At the DFT-r2SCAN level, a random solid solution of Al2.5Bi1.5C3 in R-3m, #166 (remark: The cell didn't keep the structure that is given, since its atoms moved up to 2.0 Å from their sites and it was strained by 6%, so its values are those of a distorted form) shows a mean lengths of the given structures bonds (Al–C) of 2.23 Å and a mean lengths of the given structures bonds (Bi–C) of 2.76 Å.